When C10H4N2S2 in P-1 is calculated with r2SCAN+D3(BJ), the conventional cell volume is 221.8 Å³ and the number of atoms in the cell is 18.
We ran PET-OMat-S (machine-learned potential) on GeSe3Sn3Te in Cm and found that its cell volume is 467.5 Å³ and its number of formula units Z is 2.
We ran r2SCAN+rVV10 on C12H22BN in P21 and found that its unit cell volume (Z = 2) is 524.2 Å³.
When AuInTi in F-43m is calculated with LDA, the volume of the unit cell (Z = 4) is 237.1 Å³ and the volume per atom is 19.76 Å³.